Na2TiBr6 (R-3), (0001) surface by HSE06, as a correction to r²SCAN+rVV10 => surface ionisation energy by HSE06 7.70 eV, surface electron affinity by HSE06 at the most stable face 5.07 eV